Simulation summary

Formula, Symmetry, Case, Functional, Remark, Result
tetragonal AuPdNb2, P4/mmm, -, r2SCAN, -, hyperbolic bandwidth 0.00 eV; mean interband ε″ (800–2500 nm) 40
Ba2Rh2Ge, C2/c, -, r2SCAN, -, atomic volume 25.1 A^3/atom
monoclinic Zn3Sr2BaO6, C2, under 4.5 GPa pressure, HSE06, -, calculated band gap Eg 4.04 eV
rhombohedral PdBi2CaO6, R3, n-type conduction, r2SCAN with spin–orbit coupling, "The undoped crystal's own electrons and holes change the coefficient by 10 μV/K or more up to 10¹⁸ per cm³ at 900 K, and the second set's often at heavier doping and lower temperature too. Those values hang on the gap, and on giving electrons and holes the same relaxation time. r2SCAN usually makes a gap too narrow. HSE06 gives these bands a gap of 2.23 eV", "Seebeck coefficient (1e+18 cm⁻³ doping, 300 K) -601 μV/K; Seebeck coefficient (1e+19 cm⁻³ doping, 300 K) -404 μV/K; Seebeck coefficient (1e+20 cm⁻³ doping, 300 K) -214 μV/K; Seebeck coefficient (1e+21 cm⁻³ doping, 300 K) -72 μV/K"
triclinic C8H23AgN2O5, P-1, -, r2SCAN+rVV10, -, elastic constant C45 0.1 GPa; elastic constant C46 1.1 GPa; elastic constant C56 -0.7 GPa
monoclinic Mo2Nb6Ta, C2/m, -, r2SCAN, -, "absorption cross section per particle volume (C_abs/V) for a small sphere immersed in water, 400 to 700 nm 12 μm²/μm³; absorption cross section per particle volume (C_abs/V) for a small sphere immersed in water, 700 to 1350 nm 4.1 μm²/μm³"
HoIrGe2, Immm, -, r2SCAN, -, root mean square displacement (RMSD) of Ge along the crystallographic a axis at 298 K 0.091 angstrom; rms displacement of Ge along the b axis at 298 K 0.069 angstrom; 298 K rms displacement ⟨u_c²⟩^(1/2) of germanium atoms 0.077 angstrom
rhombohedral ZnCo4Zr3, R-3m, -, MACE-MPA-0 (machine-learned potential), -, atomic volume 15.0 A^3/atom